First-principles data

Cu2CdGeSe2S2 (space group C2), Sb on Ge's site, in the growth that favours it most by r2SCAN with HSE06 band edges -> formation energy in the +1 charge state with the Fermi level at the valence band maximum 0.62 eV, formation energy in the 0 charge state with the Fermi level at the valence band maximum 1.42 eV, formation energy in the -1 charge state with the Fermi level at the valence band maximum 2.58 eV
ScSe2 (space group C2/m), F on Se's site, site 4i at 0.46 0 0.79, in the growth that favours it most by r2SCAN with HSE06 band edges -> formation energy in the -1 charge state with the Fermi level at the valence band maximum 0.84 eV
Ca3MgO4 (space group Cmmm), F_O, site 4i at 0 0.26 0, in the growth that favours it most by r2SCAN with HSE06 band edges (remark: further charges may be stable) -> formation energy in the +1 charge state with the Fermi level at the valence band maximum -3.67 eV, formation energy in the -1 charge state with the Fermi level at the valence band maximum 7.98 eV
La3SbS6 (space group Cmc21), La_i, in the growth that favours it most by r2SCAN+rVV10 with HSE06 band edges (remark: further charges may be stable) -> formation energy in the +1 charge state with the Fermi level at the valence band maximum 1.79 eV
AgBi2Se3Cl (space group P21/m), Bi on Ag's site, in the growth that favours it most by r2SCAN+rVV10 with HSE06 band edges (remark: further charges may be stable) -> formation energy in the +2 charge state with the Fermi level at the valence band maximum -1.10 eV, formation energy in the +1 charge state with the Fermi level at the valence band maximum 0.00 eV, formation energy in the 0 charge state with the Fermi level at the valence band maximum 1.10 eV
Rb2Pt3S4 (space group Fmmm), S_i, in the growth that favours it most by r2SCAN+rVV10 with HSE06 band edges (remark: further charges may be stable) -> formation energy in the 0 charge state with the Fermi level at the valence band maximum 1.79 eV, formation energy in the -1 charge state with the Fermi level at the valence band maximum 4.26 eV, formation energy in the -2 charge state with the Fermi level at the valence band maximum 6.87 eV
stannite AZTS, V_Ag, in the growth that favours it most by r2SCAN with HSE06 band edges -> formation energy in the +1 charge state with the Fermi level at the valence band maximum 1.10 eV, formation energy in the 0 charge state with the Fermi level at the valence band maximum 1.10 eV, formation energy in the -1 charge state with the Fermi level at the valence band maximum 1.20 eV
Y6TeO12 (space group R-3), Cl on O's site, site 18f at 0.04 0.18 0.89, in the growth that favours it most by r2SCAN with HSE06 band edges -> formation energy in the +1 charge state with the Fermi level at the valence band maximum -0.08 eV, formation energy in the 0 charge state with the Fermi level at the valence band maximum 3.24 eV, formation energy in the -1 charge state with the Fermi level at the valence band maximum 6.04 eV
Ge(SeO3)2 (space group Pa-3), O_i, in the growth that favours it most by r2SCAN with HSE06 band edges -> formation energy in the +1 charge state with the Fermi level at the valence band maximum 1.66 eV, formation energy in the 0 charge state with the Fermi level at the valence band maximum 3.11 eV, formation energy in the -1 charge state with the Fermi level at the valence band maximum 6.82 eV, formation energy in the -2 charge state with the Fermi level at the valence band maximum 10.30 eV
chromatite (calcium chromate(VI)), F_O, in the growth that favours it most by r2SCAN with HSE06 band edges -> formation energy in the +1 charge state with the Fermi level at the valence band maximum -0.98 eV, formation energy in the 0 charge state with the Fermi level at the valence band maximum 1.34 eV
SnB2O3F2 (space group P31m), F_i, in the growth that favours it most by r2SCAN+rVV10 with HSE06 band edges -> formation energy in the +1 charge state with the Fermi level at the valence band maximum 0.03 eV, formation energy in the 0 charge state with the Fermi level at the valence band maximum 2.18 eV, formation energy in the -1 charge state with the Fermi level at the valence band maximum 4.02 eV
type-II clathrate germanium, Ga_Ge, site 96g at 0.07 0.07 0.37, in the growth that favours it most by r2SCAN with HSE06 band edges -> formation energy in the 0 charge state with the Fermi level at the valence band maximum 0.99 eV, formation energy in the -1 charge state with the Fermi level at the valence band maximum 1.25 eV
SrCaSi (space group Pnma), La_Ca, in the growth that favours it most by r2SCAN with HSE06 band edges (remark: further charges may be stable) -> formation energy in the +1 charge state with the Fermi level at the valence band maximum -0.54 eV, formation energy in the 0 charge state with the Fermi level at the valence band maximum 0.31 eV
Na5Pr4Si4O16F (space group I-4), H_i, in the growth that favours it most by r2SCAN with HSE06 band edges -> formation energy in the +1 charge state with the Fermi level at the valence band maximum -1.83 eV, formation energy in the 0 charge state with the Fermi level at the valence band maximum 3.08 eV, formation energy in the -1 charge state with the Fermi level at the valence band maximum 6.35 eV
ilmenite-type CuVO3 (space group R-3), Vac_O, in the growth that favours it most by r2SCAN with HSE06 band edges (remark: further charges may be stable) -> formation energy in the +2 charge state with the Fermi level at the valence band maximum 0.16 eV, formation energy in the +1 charge state with the Fermi level at the valence band maximum 1.04 eV
cesium tetrathioarsenate (Cs3AsS4) (space group Pnma), S_i, in the growth that favours it most by r2SCAN+rVV10 with HSE06 band edges -> formation energy in the +2 charge state with the Fermi level at the valence band maximum -0.75 eV, formation energy in the +1 charge state with the Fermi level at the valence band maximum -0.37 eV, formation energy in the 0 charge state with the Fermi level at the valence band maximum 0.25 eV, formation energy in the -1 charge state with the Fermi level at the valence band maximum 3.33 eV, formation energy in the -2 charge state with the Fermi level at the valence band maximum 6.47 eV